Computed values

orthorhombic TiB(101) with a cubic PtSn2(111) overlayer was studied in r2SCAN+rVV10, where its work of separation per unit area equals 2.99 J/m^2, its minimum distance across the interface d_min equals 2.37 angstrom and its contact potential V_c equals 0.41 eV. Within r2SCAN+rVV10, hexagonal WSe2(0001) with a tetragonal CaHI(001) overlayer is found to have a work of separation per unit area of 0.25 J/m^2, a minimum distance across the interface d_min of 3.88 angstrom and an interface dipole Δ of 0.01 eV. cubic MgO(100) with a cubic RuAl(100) overlayer was studied in r2SCAN+rVV10 (remark: this method failed a lab check: work of separation), where its work of separation per unit area equals 2.45 J/m^2. Al(111) in contact with AlF3(10−10) (rhombohedral trifluoride structure) was studied in r2SCAN+rVV10 (remark: this method failed a lab check: a work of adhesion's change between two substrates), where its interface separation energy equals 0.16 J/m^2, its work of adhesion (capped at twice the metal surface energy) equals 0.16 J/m^2 and its contact angle θ equals 148 degrees. hexagonal CdSe(0001)A with a cubic Au(111) overlayer was studied in r2SCAN+rVV10 (remark: this method failed a lab check: work of separation), where its work of separation per unit area equals 1.04 J/m^2. Within r2SCAN+rVV10, Cmcm V2B3(010) on Pmmn Cu3Sn(001) is found to have a work of separation per unit area of 3.29 J/m^2, a minimum distance across the interface d_min of 2.20 angstrom and a contact potential V_c of -0.41 eV. Within r2SCAN+rVV10, orthorhombic SrSnO3(010) with a cubic NaCl(100) overlayer is found to have a work of separation per unit area of 1.20 J/m^2, a minimum distance across the interface d_min of 2.36 angstrom and an interface dipole Δ of -0.250 eV. TiO2(112) [I4_1/amd] with a cubic SrMnO3(100) overlayer was studied in r2SCAN+rVV10, where its work of separation per unit area equals 2.02 J/m^2, its minimum distance across the interface d_min equals 1.80 angstrom and its interface dipole Δ equals -0.25 eV. Within r2SCAN+rVV10, cubic MgO(100) with a monoclinic Pb2O3(10-1) overlayer is found to have a work of separation per unit area of 0.74 J/m^2, a minimum distance across the interface d_min of 2.10 angstrom and an interface dipole Δ of 0.29 eV. trigonal Co2AlSi2(0001) with a cubic Fe(110) overlayer, fit 2 was studied in r2SCAN+rVV10, where its work of separation per unit area equals 3.93 J/m^2, its minimum distance across the interface d_min equals 2.24 angstrom and its contact potential V_c equals 0.00359 eV. cubic ZrO2(110) with an orthorhombic SrCO3(101) overlayer was studied in r2SCAN+rVV10, where its work of separation per unit area equals 1.11 J/m^2, its minimum distance across the interface d_min equals 2.23 angstrom and its interface dipole Δ equals -0.94 eV. Within r2SCAN+rVV10, P42/mnm SnO2(101) on P-31m BaSb2O6(11-20) is found to have a work of separation per unit area of 1.38 J/m^2, a minimum distance across the interface d_min of 2.04 angstrom and an interface dipole Δ of 1.30 eV. Within r2SCAN+rVV10, Rh(111) in contact with Sr-terminated SrSnO3(010) (orthorhombic perovskite structure) (remark: this method failed a lab check: a work of adhesion's change between two substrates) is found to have an interface separation energy of 1.03 J/m^2, a work of adhesion (capped at twice the metal surface energy) of 1.03 J/m^2 and a contact angle θ of 128 degrees. Fm-3m Li2S(110) on Pm-3m PbTiO3(100), fit 2 was studied in r2SCAN+rVV10, where its work of separation per unit area equals 1.15 J/m^2, its minimum distance across the interface d_min equals 2.05 angstrom and its interface dipole Δ equals 0.402 eV. Within r2SCAN+rVV10, cubic Co2FeAl(111) with a trigonal HfTe2(0001) overlayer is found to have a work of separation per unit area of 1.95 J/m^2, a minimum distance across the interface d_min of 2.54 angstrom and a contact potential V_c of 0.837 eV. Within r2SCAN+rVV10, cubic Fe3O4(111) with a cubic ScAl3(111) overlayer is found to have a work of separation per unit area of 2.47 J/m^2, a minimum distance across the interface d_min of 1.87 angstrom and a contact potential V_c of -0.790 eV.